Simulation summary

Sr-Au-Al compound SrAu8Al4 in I4/mmm / r²SCAN / reflectivity for light of wavelength 450 nm: 63 % / reflectivity for light of wavelength 550 nm: 69 % / reflectivity for light of wavelength 633 nm: 71 % / reflectivity for light of wavelength 650 nm: 72 %
Ni-Pd-Zn compound NiPdZn2 in P4/mmm / r²SCAN / reflectivity for light of wavelength 450 nm: 53 % / reflectivity for light of wavelength 550 nm: 58 % / reflectivity for light of wavelength 633 nm: 61 % / reflectivity for light of wavelength 650 nm: 61 %
Sr-Mg-Sn compound SrMg2Sn in P4/nmm / r²SCAN / reflectivity for light of wavelength 450 nm: 55 % / reflectivity for light of wavelength 550 nm: 58 % / reflectivity for light of wavelength 633 nm: 50 % / reflectivity for light of wavelength 650 nm: 48 %
Sc-Pt-Ag compound Sc4Pt2Ag in R-3m / r²SCAN / reflectivity for light of wavelength 450 nm: 34 % / reflectivity for light of wavelength 550 nm: 36 % / reflectivity for light of wavelength 633 nm: 50 % / reflectivity for light of wavelength 650 nm: 52 %
La2Cu4AuGa3 in P-4m2 / r²SCAN / reflectivity for light of wavelength 450 nm: 52 % / reflectivity for light of wavelength 550 nm: 54 % / reflectivity for light of wavelength 633 nm: 66 % / reflectivity for light of wavelength 650 nm: 65 %
Y-Ru-Al compound Y2RuAl3 in P6_3/mmc / r²SCAN / reflectivity for light of wavelength 450 nm: 49 % / reflectivity for light of wavelength 550 nm: 55 % / reflectivity for light of wavelength 633 nm: 54 % / reflectivity for light of wavelength 650 nm: 54 %
palladium platinum telluride PdPt2Te4 in C2/m / r²SCAN / reflectivity for light of wavelength 450 nm: 51 % / reflectivity for light of wavelength 550 nm: 62 % / reflectivity for light of wavelength 633 nm: 67 % / reflectivity for light of wavelength 650 nm: 67 %
BaRu2Ge2B in P4/mmm / r²SCAN / reflectivity for light of wavelength 450 nm: 33 % / reflectivity for light of wavelength 550 nm: 42 % / reflectivity for light of wavelength 633 nm: 46 % / reflectivity for light of wavelength 650 nm: 47 %
Mg-Rh-Zn compound MgRhZn2 in P4/mmm / r²SCAN / reflectivity for light of wavelength 450 nm: 39 % / reflectivity for light of wavelength 550 nm: 40 % / reflectivity for light of wavelength 633 nm: 58 % / reflectivity for light of wavelength 650 nm: 62 %
Mg-Au-Ga compound MgAuGa in Pnma / r²SCAN / reflectivity for light of wavelength 450 nm: 62 % / reflectivity for light of wavelength 550 nm: 55 % / reflectivity for light of wavelength 633 nm: 63 % / reflectivity for light of wavelength 650 nm: 66 %
yttrium scandium sulfide Y5Sc3S8 in R-3m / r²SCAN / reflectivity for light of wavelength 450 nm: 35 % / reflectivity for light of wavelength 550 nm: 73 % / reflectivity for light of wavelength 633 nm: 83 % / reflectivity for light of wavelength 650 nm: 85 %
Y-Ru-Ga compound Y2RuGa in P4/mmm / r²SCAN / reflectivity for light of wavelength 450 nm: 48 % / reflectivity for light of wavelength 550 nm: 47 % / reflectivity for light of wavelength 633 nm: 48 % / reflectivity for light of wavelength 650 nm: 48 %
La-Ta-Co compound LaTaCo in P4/nmm / r²SCAN / reflectivity for light of wavelength 450 nm: 58 % / reflectivity for light of wavelength 550 nm: 52 % / reflectivity for light of wavelength 633 nm: 52 % / reflectivity for light of wavelength 650 nm: 52 %
Sr-Pd-Sn compound Sr2Pd3Sn4 in Fmmm / r²SCAN / reflectivity for light of wavelength 450 nm: 55 % / reflectivity for light of wavelength 550 nm: 58 % / reflectivity for light of wavelength 633 nm: 60 % / reflectivity for light of wavelength 650 nm: 59 %
Ba3Si5 in Cmcm / r²SCAN / reflectivity for light of wavelength 450 nm: 36 % / reflectivity for light of wavelength 550 nm: 36 % / reflectivity for light of wavelength 633 nm: 33 % / reflectivity for light of wavelength 650 nm: 33 %
Zr2Cu2SnSiAs2 in P-4m2 / r²SCAN / reflectivity for light of wavelength 450 nm: 47 % / reflectivity for light of wavelength 550 nm: 50 % / reflectivity for light of wavelength 633 nm: 51 % / reflectivity for light of wavelength 650 nm: 51 %